1. V2Rh3Ir3 [Pmmm]: r²SCAN nearest neighbours (Rh–Rh) 2.67 Å, nearest neighbours (V–Ir) 2.67 Å, nearest neighbours (Rh–Ir) 2.68 Å
2. Ta6PdAu [Pm-3]: r²SCAN nearest neighbours (Ta–Ta) 2.58 Å, nearest neighbours (Ta–Au) 2.90 Å, nearest neighbours (Ta–Pd) 2.90 Å
3. RbSeBr3 [P1]: r²SCAN+rVV10 nearest neighbours (Se–Br) 2.42 Å, nearest neighbours (Rb–Br) 3.43 Å
4. CsSrNpBr6 [P-31c]: r²SCAN+U nearest neighbours (Np–Br) 2.92 Å, nearest neighbours (Sr–Br) 3.05 Å, nearest neighbours (Cs–Br) 3.65 Å
5. KLuFeO3 [Cmcm]: r²SCAN+U nearest neighbours (Fe–O) 1.89 Å, nearest neighbours (Lu–O) 2.22 Å, nearest neighbours (K–O) 2.76 Å
6. Na2CdOsO6 [P2_1/c]: r²SCAN nearest neighbours (Os–O) 1.84 Å, nearest neighbours (Cd–O) 2.25 Å, nearest neighbours (Na–O) 2.32 Å
7. TlCr3Se5 [C2/m]: r²SCAN nearest neighbours (Cr–Se) 2.49 Å, nearest neighbours (Tl–Se) 3.28 Å
8. CaGa4O7 [Pmn21]: r²SCAN nearest neighbours (Ga–O) 1.81 Å, nearest neighbours (Ca–O) 2.16 Å
9. CsCu2Br2Cl [Cmcm]: r²SCAN+rVV10 nearest neighbours (Cu–Cl) 2.40 Å, nearest neighbours (Cu–Br) 2.43 Å, nearest neighbours (Cs–Br) 3.58 Å
10. Rb2Tb2ZrS6 [C2/m]: r²SCAN+rVV10 nearest neighbours (Zr–S) 2.59 Å, nearest neighbours (Tb–S) 2.74 Å, nearest neighbours (Rb–S) 3.29 Å
11. Ag3Ga7 [C2/m]: r²SCAN nearest neighbours (Ag–Ga) 2.69 Å, nearest neighbours (Ga–Ga) 2.71 Å
12. Y3Cu2In4 [C2/m]: r²SCAN nearest neighbours (Cu–In) 2.62 Å, nearest neighbours (Y–In) 3.09 Å, nearest neighbours (Y–Cu) 3.10 Å
13. Sc5ZrIn2 [Pbam]: r²SCAN nearest neighbours (Sc–In) 3.18 Å, nearest neighbours (Sc–Zr) 3.18 Å
14. AgSb2TeSe3 [R-3m]: r²SCAN+rVV10 nearest neighbours (Ag–Se) 2.56 Å, nearest neighbours (Ag–Te) 2.80 Å, nearest neighbours (Sb–Se) 2.82 Å
15. CaY2S4 [Fd-3m]: r²SCAN+rVV10 nearest neighbours (Ca–S) 2.69 Å, nearest neighbours (Y–S) 2.74 Å
16. Ta3Nb4Mo [P4/mmm]: r²SCAN nearest neighbours (Nb–Mo) 2.80 Å, nearest neighbours (Ta–Nb) 2.84 Å